Compound, Symmetry, Theory, Result
lanthanum copper oxide (LaCu₃O₄), Pm3̄n, r²SCAN, unit-cell volume (Z = 2) 189.8 Å³
intermetallic BaNa₂La, P4/mmm, BLYP, unit-cell volume 171.9 Å³; number of formula units Z 1
cesium chromium selenide (CsCr₅Se₈), C2/m, PBEsol, unit-cell volume (Z = 2) 595.0 Å³
aluminum orthoborate (AlBO₃), P6̄2c, r²SCAN, unit-cell volume (Z = 4) 168.0 Å³